First-principles data

At the r²SCAN+rVV10 level, Ti2AlC (0001)/cubic TaN (100), lattice match 2 shows a work of separation per unit area of 3.71 J m-2, a shortest interatomic distance across the interface of 2.09 Å and a CPD of 1.64 eV.